First-principles data

Sc2AuGa2 (P4/mbm) by r2SCAN => quadrupole coupling size (Ga) 27.3 MHz, highest NQR line (Ga) 13.7 MHz
Ba2Ag4InGa3 (P-4m2) by r2SCAN => quadrupole coupling size (In) 141 MHz, highest NQR line (In) 23.4 MHz
Hf3Zr4TaN8 (R-3m) by r2SCAN => quadrupole coupling size (Ta) 74.8 MHz, highest NQR line (Ta) 16.0 MHz
RbCrP2Se3S4 (C2) by r²SCAN+rVV10 => quadrupole coupling size (Cr) 0.635 MHz, highest NQR line (Cr) 0.318 MHz, field gradient Vzz (P) 2.35 ×10²¹ V/m², field gradient's asymmetry (P) 0.38
Au2ZnAl (Cm) by r2SCAN => quadrupole coupling size (Al) 4.33 MHz, highest NQR line (Al) 1.26 MHz
Ru2TiSn (P4/mmm) by r2SCAN => quadrupole coupling size (Ti) 12.7 MHz, highest NQR line (Ti) 2.73 MHz, field gradient Vzz (Sn) 7.92 ×10²¹ V/m², field gradient's asymmetry (Sn) 0.00
CsTaMoO6 (Imma) by r2SCAN => quadrupole coupling size (Ta) 1127 MHz, highest NQR line (Ta) 233 MHz, field gradient Vzz (Mo) 5.91 ×10²¹ V/m², field gradient's asymmetry (Mo) 0.59, quadrupole coupling size (Mo) 3.14 MHz, highest NQR line (Mo) 0.890 MHz
hexagonal CsMgPO4·6H2O by r²SCAN+rVV10 => quadrupole coupling size (Mg) 0.670 MHz, highest NQR line (Mg) 0.201 MHz, field gradient Vzz (P) 0.36 ×10²¹ V/m², field gradient's asymmetry (P) 0.00